Calculated properties

1. Ni2TaS3 (P2_1/m): r2SCAN+rVV10 formation energy per atom -0.73 eV per atom
2. MnAl (Pmma): r2SCAN formation energy per atom -0.31 eV per atom [expt.: MnAl (phase not stated): formation enthalpy = -43.4 kJ/mol]
3. tetragonal Mn2NiGa (I-4m2): r2SCAN formation energy per atom -0.26 eV per atom
4. Zr5C4O (R-3m): OFR2 (remark: doubtful: it includes the strain energy of another functional's geometry) formation energy per atom -1.41 eV per atom
5. SrNpO2(SeO3)2 (P-1): r2SCAN+U formation energy per atom -2.11 eV per atom
6. RuNb4Ta4 (I4/mmm): r2SCAN+rVV10 formation energy per atom -0.17 eV per atom
7. ScTeS (Cmcm): r2SCAN+rVV10 formation energy per atom -1.54 eV per atom
8. SnCaSr2O (P4/mmm): HSE06 formation energy per atom -1.59 eV per atom
9. Zn3Ag (P-6m2): r2SCAN formation energy per atom -0.02 eV per atom [expt.: Zn3Ag (P63/mmc): formation enthalpy = -21.8 kJ/mol (298 K)]
10. Ag2MgCa6 (Immm): r2SCAN formation energy per atom -0.17 eV per atom
11. Rh2B (Pnnm): r2SCAN formation energy per atom -0.30 eV per atom
12. InNb2Hf2 (I4/mmm): r2SCAN formation energy per atom -0.15 eV per atom
13. MgPbBr4 (P2/m): r2SCAN+rVV10 formation energy per atom -1.33 eV per atom
14. ReTaO6 (P2_1/m): r2SCAN+rVV10 formation energy per atom -2.25 eV per atom
15. IrRh5W2 (Amm2): r2SCAN formation energy per atom -0.30 eV per atom
16. AlNa2K3F9 (P-3m1): r2SCAN formation energy per atom -3.08 eV per atom